Calculated properties

Calculations on Rb2SnGe3O9 in P6_3/m with r2SCAN yield a rubidium 4p occupation number per atom of 6.0, a centroid of the occupied Rb 4p PDOS (E_VBM = 0) of -8.42 eV, a tin 5s occupation number per atom of 0.6, a centroid of the occupied Sn 5s PDOS (E_VBM = 0) of -6.47 eV, a tin 5p occupation number per atom of 0.9 and a centroid of the occupied Sn 5p PDOS (E_VBM = 0) of -3.79 eV.

With r2SCAN, we obtain for the (101) surface of Sc4CN in P2/m (ending in Sc over N) a WF of 2.91 eV.

With r2SCAN, we obtain for La4Cu6MgS10 in P-1 a ΔE_hull of 5 meV per atom, a cohesive energy of the solid of 4.84 eV atom⁻¹ and a density of 5.22 g cm⁻³.

With r2SCAN+rVV10, we obtain for K3Na3MgCl8 in R-3m an effective mass of electrons of 0.46 m0.

Calculations on a K atom occupying a Ba lattice site in BaSr2O3 in Immm with DD-RSH-CAM (remark: further charges may be stable) yield an acceptor ionization energy (1-/0) of 1.43 eV and an E_c − ε(1-/0) of 3.96 eV.

Calculations on ordered ZnSn0.5Ge0.5As2 in I-4 with HSE06 yield a calculated minimum vertical band gap of 0.877 eV.

Calculations on HfAgB in P-3m1 with r2SCAN yield a Hf 5d contribution to N(E_F) in states per eV per Hf atom of 0.63, an Ag 4d contribution to N(E_F) in states per eV per Ag atom of 0.039 and a B 2p contribution to N(E_F) in states per eV per B atom of 0.069.

Calculations on TaMo3 in P4/nmm with r2SCAN yield a K_0 of 258 GPa.

With PET-OMat-S (machine-learned potential), we obtain for NaNiO2 (sodium nickel oxide) in P2_1/c (shear strain of +4.5% between the [100] and [010] directions) a softest optical mode frequency at q = 0 (negative if unstable) of 115.5 cm^-1.

Calculations on MgScZnNi in F-43m with r2SCAN yield a softest optical mode frequency at q = 0 (negative if unstable) of 100.0 cm^-1, an e-ph coupling constant of 0.371 and a mean free path of electrons at 300 K of 6.522 nm.

Calculations on Nb(110) (Im-3m) on top of GeO2(10-10) (P3_121) with r2SCAN+rVV10 yield a shortest nearest-neighbour distance across the interface of 2.12 Å and an interfacial dipole energy of -0.792 eV.

Calculations on WS2 on ZrNCl with r2SCAN+rVV10 with HSE06 band edges yield a barrier height for electrons going from ZrNCl to WS2 of 0.730 eV.

Calculations on LaWB4 in Pbam with r2SCAN yield a zz component of the La electric-field-gradient tensor in its principal axis system of -5.73 ×10²¹ V/m², an asymmetry parameter of the electric field gradient at La of 0.54, an absolute value of eQV_zz/h at the lanthanum nucleus of 28.5 MHz, a maximum lanthanum nuclear quadrupole resonance (NQR) frequency of 5.93 MHz, a zz component of the W electric-field-gradient tensor in its principal axis system of -6.04 ×10²¹ V/m² and an asymmetry parameter of the electric field gradient at W of 0.56.

With rev-vdW-DF2, we obtain for ordered Cs2AgTa0.5Nb0.5Se4 in F222 a calculated E_g of 1.83 eV.

Calculations on VFe4Ni3 in Immm with r2SCAN yield an unscreened Drude plasma frequency ħω_p of 4.15 eV, a lowest bare plasma energy over all polarisations of 3.08 eV, a lowest plasmon frequency of 12.97 eV, a plasmonic quality factor −ε_1/ε_2 at 633 nm of 0.12, a solar absorptance α_s (opaque) of 36 % and a daylight transmittance of a 10 nm film of 13 %.

With r2SCAN+U, we obtain for NiCoTeO6 in P4_2nm a tellurium 5p occupation number per atom of 1.2, a centroid of the occupied Te 5p PDOS (E_VBM = 0) of -6.19 eV, an oxygen 2p occupation number per atom of 5.0 and a centroid of the occupied O 2p PDOS (E_VBM = 0) of -3.46 eV.